Q: What does PET-OMAD-S (machine-learned potential) give for TaZrB4 (P6/mmm)?
A: The conventional cell volume is 56.84 Å³ and the number of atoms in the cell is 6.

Task: estimate the DFT-r2SCAN result for Ba2MgNbO6 (Fm-3m).
Answer: conventional cell volume (40 atoms) 550.8 Å³

Task: estimate the DFT-r2SCAN result for Gd2Zn6Ge3 (P-62m).
Answer: conventional cell volume 197.9 Å³ and number of formula units Z 1

Task: estimate the DFT-PBEsol result for NaLi3TiSe4 (P-43m).
Answer: conventional cell volume 229.3 Å³, number of formula units Z 1 and volume per atom 25.48 Å³

Q: What does DFT-r2SCAN give for Y2BiAs (R-3m)?
A: The conventional cell volume (hexagonal axes) is 335.2 Å³ and the number of formula units Z is 3.

Task: estimate the DFT-PBEsol result for YbCuAs2 (P4/nmm).
Answer: conventional cell volume (Z = 2) 141.9 Å³ and volume per atom 17.74 Å³

Q: What does DFT-PBEsol give for titanium arsenide (P-6m2)?
A: The conventional cell volume (Z = 1) is 33.97 Å³ and the volume per atom is 16.98 Å³.

Task: estimate the r2SCAN+rVV10 result for cesium tetraiodozincate (Pnma).
Answer: conventional cell volume 1263 Å³, number of formula units Z 4 and volume per atom 45.12 Å³

Q: What does DFT-r2SCAN give for SmZn3N3 (P3m1)?
A: The conventional cell volume is 99.40 Å³ and the number of formula units Z is 1.

Task: estimate the PET-OMAD-S (machine-learned potential) result for YPt2InP (P4/nmm).
Answer: conventional cell volume 191.4 Å³, number of formula units Z 2 and volume per atom 19.14 Å³

Q: What does DFT-r2SCAN give for Hf5Tl2C3 (R-3m)?
A: The conventional cell volume (hexagonal axes) is 500.7 Å³, the number of atoms in the cell is 30 and the volume per atom is 16.69 Å³.

Q: What does r2SCAN+U give for ferrosoferric oxide (P2_1/m)?
A: The conventional cell volume is 154.6 Å³, the number of formula units Z is 2 and the volume per atom is 11.04 Å³.

Task: estimate the DFT-HSE06 result for stannic oxide (C2/m).
Answer: conventional cell volume (Z = 6) 229.4 Å³

Task: estimate the r2SCAN+U result for CsPuCl5 (Immm).
Answer: conventional cell volume (14 atoms) 484.5 Å³

Q: What does DFT-PBEsol give for NaLi3H4Se4 (P2)?
A: The conventional cell volume is 228.4 Å³ and the number of atoms in the cell is 12.

Task: estimate the DFT-HSE06 result for TaCo2Cu (Immm).
Answer: conventional cell volume (Z = 2) 96.84 Å³